DFT results

Compound; Symmetry; System; Method; Remark; Result
Al1 Ga3 N3 Sb1; R3m; -; DFT-r2SCAN; -; lowest zone-center optical phonon frequency (negative if imaginary) 37.54 cm-1
B1 Fe2 O12 P3; P6₃/m; -; DFT-HSE06; -; computed E_gap 4.2 eV
Mg5Ag; P-62m; -; DFT-r2SCAN; -; electron count per formula unit in the interstitial region 2.33
La1 O1 Sb1 Zn1; P4/nmm; point defect v(O), optimal growth conditions for forming the defect; r2SCAN with HSE06 band edges; further charges may be stable; "E_form at the VBM (q = +2) 1.49 eV; E_form at the VBM (q = +1) 1.01 eV"
F5 Pb1 Ti1; C2/c; -; r2SCAN+U; -; E_form -3.2 eV/atom
Ca2Ni3SnGe; Pmma; -; DFT-r2SCAN; -; incompressibility 77 GPa
tetragonal Cu₂CdSiTe₄(001)/cubic CaS(100) heterojunction; -; -; r2SCAN+rVV10 with HSE06 band edges; -; "valence-band offset (Cu₂CdSiTe₄ minus CaS) 1.43 eV; conduction-band offset (Cu₂CdSiTe₄ minus CaS) -0.824 eV"
MgZn3O4; Cm; -; DFT-r2SCAN; -; elastic constant C46 0.0 GPa
Ag1 H2 K1; R3m; -; MACE-MPA-0+D3(BJ) (machine-learned potential); without LO-TO splitting; ω_max(Γ) 1012 cm-1
Cd2 Hg1 Te3; Imm2; -; PET-OMAD-S (machine-learned potential); -; "arithmetic mean of the Voigt and Reuss shear moduli 11.78 GPa; VRH-averaged elastic modulus E 32.14 GPa; Voigt-Reuss-Hill Poisson ratio ν_VRH 0.365; speed of sound (longitudinal, polycrystalline) 2.915 km/s; polycrystalline transverse sound velocity 1.345 km/s; Debye characteristic temperature from elastic data 138.8 K"
Co1 Rh1; Pmma; -; DFT-r2SCAN; -; "m(Co) 2.18 Bohr magnetons; m(Rh) 0.91 Bohr magnetons"
ordered SnS₁.₅Se₀.₅; C2/m; -; HSE06+D3; -; average spacing between neighboring layers 6.201 angstrom